Calculated properties

Q: What does r2SCAN+rVV10 with HSE06 band edges give for a tetragonal GeO2(110)/AlInN2(010) [wurtzite (10-10)] heterostructure?
A: The valence offset (film less substrate) is -3.10 eV and the conduction offset (film less substrate) is -1.87 eV.

Q: What does r2SCAN+rVV10 with HSE06 band edges give for P42/nmc Zn3P2(100) on Pnma SrZrO3(001), fit 3?
A: The valence offset (film less substrate) is 3.49 eV and the conduction offset (film less substrate) is -0.647 eV.